DFT results

## Ca3TeSe2 (space group P-3m1)
r2SCAN+rVV10 shifted to the HSE06 gap results
theoretical optical absorption onset relative to Eg: 0.92 eV
direct optical absorption onset E_onset at 10 μm⁻¹: 3.74 eV
direct optical absorption coefficient α at λ = 589 nm: 0.00 per μm
theoretical maximum power conversion efficiency of a 0.5 μm thick solar cell from direct absorption: 1.8 %

## GaAlSe3 (gallium aluminum selenide) (space group Cc)
r2SCAN+rVV10 shifted to the HSE06 gap results
theoretical optical absorption onset relative to Eg: 0.16 eV
direct optical absorption onset E_onset at 10 μm⁻¹: 3.28 eV
direct optical absorption coefficient α at λ = 589 nm: 0.00 per μm
theoretical maximum power conversion efficiency of a 0.5 μm thick solar cell from direct absorption: 9.6 %

## WMoTeSe3 (space group P-6m2)
r2SCAN+rVV10 shifted to the HSE06 gap results
theoretical optical absorption onset relative to Eg: 0.66 eV
direct optical absorption onset E_onset at 10 μm⁻¹: 1.78 eV
direct optical absorption coefficient α at λ = 589 nm: 20 per μm
theoretical maximum power conversion efficiency of a 0.5 μm thick solar cell from direct absorption: 15.2 %

## La4O4Se2S (space group Amm2)
r2SCAN shifted to the HSE06 gap results
theoretical optical absorption onset relative to Eg: 0.12 eV
direct optical absorption onset E_onset at 10 μm⁻¹: 2.73 eV
direct optical absorption coefficient α at λ = 589 nm: 0.00 per μm
theoretical maximum power conversion efficiency of a 0.5 μm thick solar cell from direct absorption: 9.5 %

## Ta2Co2GaSb (tantalum cobalt gallium antimonide) (space group I-42d)
r2SCAN shifted to the HSE06 gap results
theoretical optical absorption onset relative to Eg: 0.37 eV
direct optical absorption onset E_onset at 10 μm⁻¹: 2.11 eV
direct optical absorption coefficient α at λ = 589 nm: 9.9 per μm
theoretical maximum power conversion efficiency of a 0.5 μm thick solar cell from direct absorption: 23.1 %

## K2SBr2Cl4 (space group I4/m)
r2SCAN+rVV10 shifted to the HSE06 gap results
theoretical optical absorption onset relative to Eg: 0.46 eV
direct optical absorption onset E_onset at 10 μm⁻¹: 2.79 eV
direct optical absorption coefficient α at λ = 589 nm: 0.00 per μm
theoretical maximum power conversion efficiency of a 0.5 μm thick solar cell from direct absorption: 6.7 %

## Cs2Hg2UBr6 (cesium mercury uranium bromide) (space group C2/m)
r2SCAN+rVV10 shifted to the HSE06 gap results
theoretical optical absorption onset relative to Eg: 0.71 eV
direct optical absorption onset E_onset at 10 μm⁻¹: 3.44 eV
direct optical absorption coefficient α at λ = 589 nm: 0.00 per μm
theoretical maximum power conversion efficiency of a 0.5 μm thick solar cell from direct absorption: 3.9 %

## CrTiMoO6 (space group P42nm)
r2SCAN+U shifted to the HSE06 gap results
theoretical optical absorption onset relative to Eg: 0.12 eV
direct optical absorption onset E_onset at 10 μm⁻¹: 2.16 eV
direct optical absorption coefficient α at λ = 589 nm: 7.2 per μm
theoretical maximum power conversion efficiency of a 0.5 μm thick solar cell from direct absorption: 27.2 %